compound & space group & functional & result \\
\hline
V$_{2}$Co intermetallic & P$\bar{3}$m1, #164 & PBEsol & conventional cell volume (6 atoms) 71.02 Å³ \\
alpha-CsCl & Pm$\bar{3}$m, #221 & revPBE+D3 & conventional cell volume (2 atoms) 77.49 Å³ \\
barium aluminum arsenide Ba$_{2}$AlAs & Amm2, #38 & PBE & conventional cell volume 274.0 Å³; number of atoms in the cell 8 \\
gallium oxide Ga$_{2}$O$_{3}$ & Cmc2$_{1}$, #36 & r²SCAN & conventional cell volume (20 atoms) 286.6 Å³; volume per atom 14.33 Å³ \\
holmium selenide HoSe & I4/mmm, #139 & GAM & conventional cell volume (4 atoms) 113.9 Å³ \\
Co$_{2}$FeGa intermetallic & Cmcm, #63 & revTPSS & conventional cell volume 179.0 Å³; number of atoms in the cell 16 \\
Pt3AuB & C2/m & r²SCAN & conventional cell volume 292.2 Å³; number of formula units Z 4; volume per atom 14.61 Å³ \\
Ca$_{8}$Mg$_{2}$Au intermetallic & C2/m, #12 & r²SCAN & conventional cell volume (Z = 2) 766.5 Å³; volume per atom 34.84 Å³ \\
wurtz-kesterite Ag$_{2}$ZnSiS$_{4}$ & - & PET-OMAD-S (machine-learned potential) & conventional cell volume 323.4 Å³; number of atoms in the cell 16 \\
copper hafnium zirconium sulfide Cu$_{2}$HfZr$_{2}$S$_{8}$ & C2/m, #12 & PET-OMat-S (machine-learned potential) & conventional cell volume (26 atoms) 533.2 Å³; volume per atom 20.51 Å³ \\
cesium rubidium manganese fluoride Cs$_{2}$RbMnF$_{6}$ & P4/mnc, #128 & PBE & conventional cell volume (Z = 2) 414.0 Å³ \\
calcium zinc beryllium oxide CaZn$_{2}$BeO$_{4}$ & I$\bar{4}$2m, #121 & r²SCAN & conventional cell volume 171.7 Å³; number of atoms in the cell 16; volume per atom 10.73 Å³ \\
CaZn2O3 & Cmc21 & HSE06 & conventional cell volume (24 atoms) 322.6 Å³ \\
In$_{4}$GaAs$_{4}$Sb & R3m, #160 & r2SCAN+D3(BJ) & conventional cell volume (hexagonal axes) 846.9 Å³; number of atoms in the cell 30 \\
HfTi$_{2}$Ni$_{2}$Pd$_{2}$As$_{4}$ & Pm, #6 & r²SCAN & conventional cell volume 176.8 Å³; number of atoms in the cell 11 \\
B2 CoFe & Pm-3m & PBEsol & conventional cell volume 22.02 Å³; number of atoms in the cell 2 \\
InGaAlP3 & P3m1 & PET-OMat-S (machine-learned potential) & conventional cell volume (Z = 1) 135.9 Å³ \\
AcHClI & R3m & rVV10 & conventional cell volume (hexagonal axes) 343.1 Å³; number of atoms in the cell 12 \\
Sc3Ir2Ga & P4/mmm & PBEsol & conventional cell volume 100.9 Å³; number of atoms in the cell 6; volume per atom 16.82 Å³ \\
cubic MoO$_{3}$ & - & LDA & conventional cell volume (Z = 1) 52.59 Å³ \\
tin titanium sulfide SnTi$_{3}$S$_{8}$ & P$\bar{4}$, #81 & SevenNet-0 (machine-learned potential) & conventional cell volume (12 atoms) 339.3 Å³; volume per atom 28.28 Å³ \\
strontium aluminum selenide SrAl$_{2}$Se$_{4}$ & I422, #97 & PBEsol & conventional cell volume (Z = 2) 363.7 Å³ \\
tetragonal chalcocite (Cu$_{2}$S) & - & r²SCAN & conventional cell volume (Z = 4) 174.7 Å³ \\
Hf3TaN4 & P4/mmm & SCAN & conventional cell volume (8 atoms) 89.06 Å³ \\